First-principles data

formula	symmetry	system	theory	result
AgPuRbTe3	Cmcm	-	r2SCAN+rVV10	formation enthalpy -1.01 eV/atom
1T-SnSe2	P-3m1	-	HSE06 with spin–orbit coupling	intrinsic carrier concentration n_i at T = 600 K 1.8e+15 per cm³; intrinsic carrier concentration n_i at T = 900 K 1.7e+17 per cm³
MoGeO2	R-3m	(11-20) surface, 8.4 Å film	DFT-PBEsol	work function 3.78 eV
Lu2Sn2O7	C2/m	-	HISS	lowest optical-branch frequency at the BZ center (negative for an imaginary mode) 89.22 cm^-1